Calculated properties

| Crystal | Space group | System | Theory | Remark | Result |
|---|---|---|---|---|---|
| HfMoTaW | Pm | in the TiTaWMo lattice | r2SCAN+rVV10 | - | density of states within about 0.2 eV of the Fermi level 0.862 states/eV per atom; mean Fermi velocity 4.841 10⁵ m/s |
| Ir2Si2Sr | I4/mmm | under uniaxial strain of -1.5% in the [100] direction | HSEsol | - | density of states within about 0.2 eV of the Fermi level 0.205 states/eV per atom |
| Sc4Ni2GaGe4 | C2/m | (110) surface, 11.4 Å film | DFT (PBEsol) | - | density of states within about 0.2 eV of the Fermi level 0.620 states/eV per atom |
| Cu5Ti | Cmmm | - | DFT-LDA | - | density of states within about 0.2 eV of the Fermi level 0.774 states/eV per atom |
| In5ZnZr4 | P4/mmm | in the MgZr4In5 lattice | r2SCAN meta-GGA | - | density of states within about 0.2 eV of the Fermi level 0.531 states/eV per atom |
| Pt2Se5TeTi | Cm | under an applied pressure of 3 GPa | rVV10 | - | density of states within about 0.2 eV of the Fermi level 0.224 states/eV per atom |
| HgPb3S3Se | Pmmm | - | optB88-vdW | - | density of states within about 0.2 eV of the Fermi level 0.093 states/eV per atom |
| Mg2NbIn | P4/mmm | - | HSE06 hybrid DFT | - | density of states within about 0.2 eV of the Fermi level 0.293 states/eV per atom; mean Fermi velocity 5.035 10⁵ m/s; shear modulus (Hill average) 59.97 GPa; Young's modulus (Hill average) 145.5 GPa; elastic constant C11 152.6 GPa; elastic constant C12 67.53 GPa |
| AlAu5Hf | P4/mmm | - | M11-L | - | density of states within about 0.2 eV of the Fermi level 0.630 states/eV per atom |
| Co2Pt3Cu | P4/mmm | (110) surface, 7.6 Å film | r2SCAN meta-GGA | - | density of states within about 0.2 eV of the Fermi level 0.770 states/eV per atom; spin polarisation near the Fermi level -47.66 %; largest spin moment on one atom 2.217 μB |
| CdSn4Te5 | I4 | in the Sn4GeTe5 lattice | r2SCAN meta-GGA | - | density of states within about 0.2 eV of the Fermi level 0.104 states/eV per atom |
| PdRh2Zn3 | P4/mmm | +1% (100) biaxial strain, out-of-plane dimension fixed | r2SCAN+D3(BJ)-ATM | - | density of states within about 0.2 eV of the Fermi level 0.373 states/eV per atom; energy relative to the unstrained cell 3.274 meV/atom; mean in-plane stress, positive in tension 3.860 GPa |
| CuErO3 | R-3c | - | WC | not the ground state | density of states within about 0.2 eV of the Fermi level 3.409 states/eV per atom; spin polarisation near the Fermi level -93.07 %; largest spin moment on one atom 2.813 μB |
| CHf2N2Ti2 | Imm2 | - | HSE06 hybrid DFT | - | density of states within about 0.2 eV of the Fermi level 0.410 states/eV per atom |
| indium monophosphide (InP) | P6_3/mmc | - | r2SCAN meta-GGA | - | density of states within about 0.2 eV of the Fermi level 0.314 states/eV per atom; mean Fermi velocity 6.222 10⁵ m/s |
| GaYZn | P6_3mc | under an applied pressure of 8 GPa | MS2 | - | density of states within about 0.2 eV of the Fermi level 0.169 states/eV per atom |